At the r²SCAN+rVV10 level, the La2PtAl(11-20) surface [R3m] (6.8 Å film) shows a work function Φ of 3.32 eV.
According to r²SCAN with spin–orbit coupling, Rh2FeSn [Fm-3m] has an anisotropy constant K of 1.35 MJ/m³.